Simulation summary

DFT (r2SCAN) predicts that cubic Be<sub>4</sub>MoV in F-43m has a cell volume of 240.0 Å³ and a number of formula units Z of 4.
DFT (PBEsol) gives ordered Hf<sub>0.5</sub>Zr<sub>0.5</sub>O<sub>2</sub> in I4<sub>1</sub>/a a cell volume (24 atoms) of 262.7 Å³.
DFT (r2SCAN) gives trigonal C<sub>2</sub>NaZr<sub>6</sub> in P-3m1 a cell volume (18 atoms) of 367.4 Å³.
DFT (r2SCAN) gives tetragonal CaSbZr in P4/nmm a cell volume of 160.6 Å³ and a number of atoms in the cell of 6.
PET-MAD-S 1.6 (machine-learned potential) gives monoclinic CdSSe<sub>2</sub>Zn<sub>2</sub> in Cc a cell volume (24 atoms) of 563.4 Å³.
r²SCAN+rVV10 gives monoclinic lithium thioethoxide (C<sub>2</sub>H<sub>5</sub>LiS) in P2<sub>1</sub>/c a cell volume (36 atoms) of 382.7 Å³.
r²SCAN+rVV10 gives cubic Mg<sub>2</sub>OSc<sub>6</sub> in Fm-3m a cell volume of 748.8 Å³ and a number of formula units Z of 4.
r²SCAN+rVV10 gives monoclinic ClO<sub>4</sub>Ta in Cc a cell volume (Z = 4) of 339.1 Å³ and a volume per atom of 14.13 Å³.
SevenNet-0 (machine-learned potential) gives trigonal K<sub>3</sub>LuO<sub>8</sub>Ta<sub>2</sub> in P-3m1 a cell volume of 251.6 Å³ and a number of atoms in the cell of 14.
vdW-DF-cx gives cubic strontium tin oxide in Pm-3m a cell volume (Z = 1) of 68.47 Å³.
PET-OMat-S (machine-learned potential) predicts that monoclinic Al<sub>2</sub>B<sub>3</sub>N<sub>5</sub> in Cm has a cell volume (Z = 2) of 178.2 Å³.
r²SCAN+U gives Co8(TeO4)(SO4)7 in Pm a cell volume of 549.6 Å³ and a number of formula units Z of 1.
DFT (r2SCAN) predicts that zinc-blende ZnTe has a cell volume of 228.6 Å³ and a number of formula units Z of 4.
DFT (r2SCAN) gives monoclinic Cl<sub>5</sub>CuK<sub>4</sub> in P2<sub>1</sub>/m a cell volume (20 atoms) of 592.4 Å³ and a volume per atom of 29.62 Å³.
DFT (PBEsol) predicts that Pb4CdSe5 in I4/mmm has a cell volume (Z = 2) of 547.1 Å³.
HISS predicts that rhombohedral ordered Hg<sub>0.2</sub>Mg<sub>0.8</sub>Se<sub>0.4</sub>Te<sub>0.6</sub> in R3m has a cell volume (hexagonal axes) of 924.6 Å³ and a number of atoms in the cell of 30.
DFT (PBEsol) gives cubic Co<sub>3</sub>Zr in Pm-3m a cell volume (4 atoms) of 50.00 Å³.
DFT (LDA) predicts that In2NAs in P3m1 has a cell volume (4 atoms) of 84.17 Å³ and a volume per atom of 21.04 Å³.
hybrid DFT (HSE06) predicts that rhombohedral FeLiO<sub>6</sub>SnZr in R3 (remark: not the ground state) has a cell volume (hexagonal axes) of 337.5 Å³ and a number of formula units Z of 3.
PET-OMat-S (machine-learned potential) gives tetragonal Ni<sub>2</sub>RuSi<sub>3</sub> in P-4m2 a cell volume of 81.45 Å³ and a number of formula units Z of 1.
DFT (r2SCAN) gives triclinic CdIn<sub>2</sub>N<sub>8</sub>P<sub>2</sub>Zn<sub>3</sub> in P1 a cell volume of 191.4 Å³ and a number of formula units Z of 1.
r²SCAN+U gives triclinic Al<sub>3</sub>Li<sub>5</sub>O<sub>10</sub>V<sub>2</sub> in P1 a cell volume of 164.8 Å³, a number of atoms in the cell of 20 and a volume per atom of 8.240 Å³.
DFT (r2SCAN) gives hexagonal Co<sub>3</sub>Ge in P6<sub>3</sub>/mmc a cell volume (Z = 2) of 90.24 Å³ and a volume per atom of 11.28 Å³.
SevenNet-l3i5 (machine-learned potential) predicts that tetragonal Hf<sub>8</sub>Pt in I4/mmm has a cell volume of 379.9 Å³ and a number of formula units Z of 2.